ZnRuNi2 (P4/mmm) / r2SCAN / unscreened Drude plasma energy: 5.25 eV / lowest principal unscreened plasma frequency: 3.39 eV / lowest bulk plasmon energy: 12.44 eV / localized surface plasmon resonance quality factor −ε_1/ε_2 at 633 nm: 0.27 / α_s (opaque sample): 29 % / fraction of daylight transmitted by a 10-nm-thick film: 14 %
PtIrMgB (Amm2) / r2SCAN / unscreened Drude plasma energy: 5.22 eV / lowest principal unscreened plasma frequency: 3.84 eV / lowest bulk plasmon energy: 16.60 eV / α_s (opaque sample): 45 % / fraction of daylight transmitted by a 10-nm-thick film: 27 % / hyperbolic bandwidth: 0.00 eV